| Compound | Space group | Case | Method | Result |
|---|---|---|---|---|
| monoclinic Rb5AtCl4 | C2/m, monoclinic | - | r²SCAN+rVV10 | hole mass (along b) 0.59 m_e |
| tetragonal SnPd2BaAs | I4/mmm, tetragonal | - | r²SCAN | states at the Fermi level per eV per atom of its element (Ba 5d) 0.32; states at the Fermi level per eV per atom of its element (Pd 4d) 0.22; states at the Fermi level per eV per atom of its element (Sn 5s) 0.065; states at the Fermi level per eV per atom of its element (Sn 5p) 0.48; states at the Fermi level per eV per atom of its element (As 4s) 0.017; states at the Fermi level per eV per atom of its element (As 4p) 0.36 |
| hexagonal NiYP | P-6m2, hexagonal | - | r²SCAN | nearest neighbours (Ni–P) 2.23 Å; nearest neighbours (Y–Ni) 2.93 Å; nearest neighbours (Y–P) 2.94 Å |
| tetragonal TiHoSi | P4/nmm, tetragonal | - | r²SCAN | highest phonon frequency 320 cm-1; mean phonon frequency 194 cm-1; Debye temperature of the mean phonon frequency 372 K; widest phonon gap 32 cm-1; zero point energy 36.1 meV/atom; isochoric specific heat at 298 K 0.286 J/(g K) |
| Pd5Sn | C2/m | - | r²SCAN | density of states within about 0.2 eV of the Fermi level 0.543 states/eV per atom |
| tetragonal CoFeY2Si2 | P-4m2, tetragonal | - | r²SCAN | states at the Fermi level 0.52 per eV per atom |
| C6H5NO7PbS | P-1 | holes | HSE06 + SOC | Seebeck coefficient at 300 K (doping 1e+18 per cm³) 628 μV/K; Seebeck coefficient at 300 K (doping 1e+19 per cm³) 430 μV/K; Seebeck coefficient at 300 K (doping 1e+20 per cm³) 236 μV/K; Seebeck coefficient at 300 K (doping 1e+21 per cm³) 66 μV/K |
| tetragonal YSeF | P4/nmm, tetragonal | - | r²SCAN | calculated smallest direct gap 1.475 eV |